With r²SCAN with spin–orbit coupling, we obtain for electrons in BaAl2O(BO3)2 (R32) a maximum power factor per unit relaxation time (PF/τ) at room temperature of 3.1 ×10¹⁰ W/(m K² s), a maximum power factor per unit relaxation time (PF/τ) at 600 K of 8.5 ×10¹⁰ W/(m K² s) and a maximum power factor per unit relaxation time (PF/τ) at 900 K of 15 ×10¹⁰ W/(m K² s).
With r²SCAN+U+rVV10, we obtain for RbTlWCl6 (P-31c) a magnetization M of 0.00 μB per atom.
With r2SCAN meta-GGA, we obtain for Li7Mg (Fm-3m) an ε_2^inter(3 eV) of 2.3 and an ε_2^inter(5 eV) of 0.79.
Calculations on Fe3Co2 (I4/mmm) with r2SCAN meta-GGA yield an unscreened intraband plasma energy of 6.82 eV, a minimum unscreened ħω_p over polarizations of 6.64 eV, a lowest plasmon excitation energy of 6.87 eV, a −ε_1/ε_2 at 633 nm of 0.12, a solar energy absorption of an opaque layer of 38 % and a luminous transmittance of a 10 nm thick film of 26 %.
Calculations on BaO (P63/mmc) with r²SCAN+rVV10 yield an atomic volume of 24.6 Å³ per atom.
Calculations on RbAgCdS2 (Cmme) with r²SCAN+rVV10 yield a ΔE_hull of 9 meV/atom, an energy of cohesion of 3.11 eV per atom and a volumetric mass density of 4.71 g/cm^3.
With r²SCAN+U, we obtain for Sr2Ca6Mn7TiO24 (P1) a ΔE_hull of 27 meV/atom and a volumetric mass density of 4.82 g/cm^3.
With HISS, we obtain for CaPdCu4 (F-43m) a lowest zone-centre optic mode frequency (negative when imaginary) of 82.38 cm^-1.
With HSE06 hybrid DFT, we obtain for a Hf–Mg defect pair (Hf_{Zr}–Mg_{Zr}) in m-ZrO2 (remark: the host may rearrange around Hf_Zr–Mg_Zr(+1); the host may rearrange around Mg_Zr(+2)) an E_bind (> 0 is attractive) for Fermi level at the host's own trapped hole's level of -0.05 eV.
With r2SCAN meta-GGA, we obtain for Sc2TiRh3 (P4/mmm) an elastic stiffness constant C11 of 239 GPa, an elastic stiffness constant C12 of 107 GPa, an elastic stiffness constant C13 of 140 GPa, an elastic stiffness constant C33 of 179 GPa, an elastic stiffness constant C44 of 58.5 GPa and an elastic stiffness constant C66 of 53.0 GPa.
With r2SCAN meta-GGA, we obtain for Ca2NiCu3Ga4 (P-4m2) a density of states at the Fermi level of 0.45 per eV per atom.
With HSE06 hybrid DFT, we obtain for hole transport in NdOBr (P4/nmm) a maximum power factor per unit relaxation time (PF/τ) at room temperature of 15 ×10¹⁰ W/(m K² s), a maximum power factor per unit relaxation time (PF/τ) at 600 K of 37 ×10¹⁰ W/(m K² s) and a maximum power factor per unit relaxation time (PF/τ) at 900 K of 55 ×10¹⁰ W/(m K² s).